Crystal & Symmetry & Theory & Result \\
\hline
CuGa$_6$Ir$_5$ & P2/m, no. 10 & r²SCAN & electrons per atom (filled shells, Ga 4p) 2.2; band centre from the Fermi level (filled shells, Ga 4p) -5.11 eV \\
LaO$_3$Pd & R-3c, no. 167 & r²SCAN & electrons per atom (filled shells, O 2p) 4.8; band centre from the Fermi level (filled shells, O 2p) -3.95 eV \\
Ra2PoO5 & C2/c & r²SCAN & electrons per atom (filled shells, Po 6p) 1.3; band centre from the valence band top (filled shells, Po 6p) -4.01 eV; electrons per atom (filled shells, O 2p) 5.1; band centre from the valence band top (filled shells, O 2p) -1.43 eV \\
Ge$_2$PtYZn & I-4m2, no. 119 & r²SCAN & electrons per atom (filled shells, Ge 4s) 1.4; band centre from the Fermi level (filled shells, Ge 4s) -9.90 eV; electrons per atom (filled shells, Ge 4p) 3.2; band centre from the Fermi level (filled shells, Ge 4p) -4.15 eV \\
Pt$_7$Sb$_2$Sn & I4/mmm, no. 139 & r²SCAN & electrons per atom (filled shells, Sb 5s) 1.6; band centre from the Fermi level (filled shells, Sb 5s) -10.79 eV; electrons per atom (filled shells, Sb 5p) 3.3; band centre from the Fermi level (filled shells, Sb 5p) -4.97 eV \\
Sc4Ni2PdZn & R-3m & r²SCAN & electrons per atom (filled shells, Sc 3d) 1.9; band centre from the Fermi level (filled shells, Sc 3d) -2.07 eV; electrons per atom (filled shells, Ni 3d) 8.9; band centre from the Fermi level (filled shells, Ni 3d) -1.95 eV; electrons per atom (filled shells, Pd 4d) 9.3; band centre from the Fermi level (filled shells, Pd 4d) -3.96 eV \\
LiTaSiO5 & C2/c & r²SCAN & electrons per atom (filled shells, Ta 5d) 2.3; band centre from the valence band top (filled shells, Ta 5d) -3.82 eV; electrons per atom (filled shells, Si 3p) 0.8; band centre from the valence band top (filled shells, Si 3p) -4.06 eV; electrons per atom (filled shells, O 2p) 5.1; band centre from the valence band top (filled shells, O 2p) -2.42 eV \\
K3Tl(SeO4)2 & P-3m1 & r²SCAN & electrons per atom (filled shells, K 3p) 6.0; band centre from the valence band top (filled shells, K 3p) -11.76 eV; electrons per atom (filled shells, Tl 6s) 1.8; band centre from the valence band top (filled shells, Tl 6s) -2.21 eV; electrons per atom (filled shells, Tl 6p) 0.5; band centre from the valence band top (filled shells, Tl 6p) -3.84 eV \\